First-principles data

Formula, Space group, Method, Volume of the conventional unit cell (32 atoms) [Å³]
orthorhombic Ba₂SbO₅, Pnma, r2SCAN meta-GGA, 505.6